Computed values

We ran r2SCAN meta-GGA on AcCsSe₂ [P6₃/mmc] (+1.6% biaxial strain in the (11-20) plane) and found that its calculated energy band gap is 2.83 eV.
We ran B3LYP on lead monoselenide [R3m] and found that its calculated energy band gap is 2.30 eV. As measured, PbSe (Fm-3m) has a band gap of 0.27 eV (approximate).